Simulation summary

hexagonal K3Sr3AlP4 [P6_3mc, hexagonal] by r2SCAN+rVV10 shifted to the HSE06 gap → long-wavelength limit of the optical refractive index n_∞ 2.49, ε_∞ 6.20, RI at 589 nm 2.89, Δn (long-wavelength limit) 0.029, birefringence at 589 nm 0.081, direct absorption onset at α = 1 μm⁻¹ 1.94 eV
wolframite-type magnesium tungstate, Br_{O} (next to 1 W), substitution level 1/16 by DD-PBE0 (remark: doubtful) → calculated max. energy gap near E_F 2.708 eV [experimental value: undoped MgWO4 (wolframite, P2/c): band gap 4.06 eV (direct, optical absorption)]
monoclinic In2Ga3N5 [P2_1, monoclinic] by r²SCAN → E_f -0.42 eV/atom
hexagonal La2AsSb [P6_3/mmc, hexagonal], (11-20) face, 8.8 Å thick by WC → conduction band minimum below the vacuum level 2.97 eV